Simulation summary

We ran PBEsol with spin–orbit coupling on Ta4WMo (P4/mmm, No. 123) and found that its superconducting critical temperature T_c at μ* = 0.10 is 2.4 K and its superconducting critical temperature T_c at μ* = 0.16 is 0.85 K.
We ran PBEsol with spin–orbit coupling on La2NiSb4 (P-4m2, No. 115) and found that its superconducting critical temperature T_c at μ* = 0.10 is 0.42 K and its superconducting critical temperature T_c at μ* = 0.16 is 0.00 K.
When Mo2N (dimolybdenum nitride) (Pmmn, No. 59) is calculated with DFT-r2SCAN, the superconducting critical temperature T_c at μ* = 0.10 is 1.9 K and the superconducting critical temperature T_c at μ* = 0.16 is 0.37 K.
When Sr3Ta4O12 (Im-3) is calculated with DFT-r2SCAN, the superconducting critical temperature T_c at μ* = 0.10 is 0.00 K and the superconducting critical temperature T_c at μ* = 0.16 is 0.00 K.
We ran DFT-r2SCAN on Sr2Cu3AlGe4 (P-4m2, No. 115) and found that its superconducting critical temperature T_c at μ* = 0.10 is 0.24 K and its superconducting critical temperature T_c at μ* = 0.16 is 0.00 K.